Calculated properties

strontium telluride SrTe3 (P-421m, tetragonal) / r²SCAN+rVV10 / bulk over shear modulus 1.63 / longitudinal sound speed 3.18 km/s / transverse sound speed 1.85 km/s / mean sound speed 2.05 km/s / Debye temperature 190 K / minimum lattice thermal conductivity 0.37 W/(m K)